(210) Al10CaCr2 surface (#129), terminated by 2 Al over 4 Al by r²SCAN → vacuum work function 4.31 eV